Calculated properties

Within GGA-PBEsol, HfCrSi₂C₄ [P3m1] is found to have a volume of the unit cell (Z = 1) of 93.74 Å³.
Pd₂Al [P6₃/mmc] was studied in r²SCAN, where its unit cell volume equals 86.93 Å³, its number of formula units Z equals 2 and its volume per atom equals 14.49 Å³.